When Ba2DyAg5S6 (space group C2/m) is calculated with r2SCAN shifted to the HSE06 gap, the refractive index extrapolated to infinite wavelength is 2.50, the clamped-ion dielectric permittivity ε(∞) is 6.25, the n(589 nm) is 2.69, the optical birefringence (λ → ∞) is 0.094, the refractive-index anisotropy at 589 nm is 0.102 and the direct absorption onset at α = 1 μm⁻¹ is 2.49 eV. We ran r2SCAN+rVV10 shifted to the HSE06 gap on In(SeH)Se (space group Cc) and found that its refractive index extrapolated to infinite wavelength is 2.38, its clamped-ion dielectric permittivity ε(∞) is 5.69, its n(589 nm) is 2.58, its optical birefringence (λ → ∞) is 0.102, its refractive-index anisotropy at 589 nm is 0.154 and its direct absorption onset at α = 1 μm⁻¹ is 2.23 eV. We ran r2SCAN shifted to the HSE06 gap on CuZn2IrO6 (space group P21/c) and found that its refractive index extrapolated to infinite wavelength is 3.52, its clamped-ion dielectric permittivity ε(∞) is 12.4, its n(589 nm) is 3.14, its optical birefringence (λ → ∞) is 0.794, its refractive-index anisotropy at 589 nm is 0.365 and its direct absorption onset at α = 1 μm⁻¹ is 1.29 eV. We ran r2SCAN shifted to the HSE06 gap on magnesium selenite (space group Pnma) and found that its refractive index extrapolated to infinite wavelength is 1.91, its clamped-ion dielectric permittivity ε(∞) is 3.64, its n(589 nm) is 1.94, its optical birefringence (λ → ∞) is 0.173, its refractive-index anisotropy at 589 nm is 0.185 and its Abbe no. is 41. We ran r2SCAN+U shifted to the HSE06 gap on Ba2CoPaO6 (space group Fm-3m) and found that its refractive index extrapolated to infinite wavelength is 2.20, its clamped-ion dielectric permittivity ε(∞) is 4.84, its n(589 nm) is 2.27, its Abbe no. is 23, its direct absorption onset at α = 1 μm⁻¹ is 4.46 eV and its theoretical excess of the optical onset over the energy gap is 0.06 eV. We ran r2SCAN+rVV10 shifted to the HSE06 gap on Cs3SbSe3 (space group P213) and found that its refractive index extrapolated to infinite wavelength is 2.08, its clamped-ion dielectric permittivity ε(∞) is 4.32, its n(589 nm) is 2.21, its Abbe no. is 9.1, its direct absorption onset at α = 1 μm⁻¹ is 3.10 eV and its theoretical excess of the optical onset over the energy gap is 0.01 eV. We ran r2SCAN shifted to the HSE06 gap + spin-orbit coupling on KTlBeBr4 (space group P21/m) and found that its refractive index extrapolated to infinite wavelength is 1.90, its clamped-ion dielectric permittivity ε(∞) is 3.62, its n(589 nm) is 1.96, its optical birefringence (λ → ∞) is 0.036, its refractive-index anisotropy at 589 nm is 0.042 and its Abbe no. is 24. We ran r2SCAN shifted to the HSE06 gap on Ba3Ga2N4 (space group Pnna) and found that its refractive index extrapolated to infinite wavelength is 2.45, its clamped-ion dielectric permittivity ε(∞) is 5.99, its n(589 nm) is 2.60, its optical birefringence (λ → ∞) is 0.070, its refractive-index anisotropy at 589 nm is 0.080 and its direct absorption onset at α = 1 μm⁻¹ is 2.91 eV.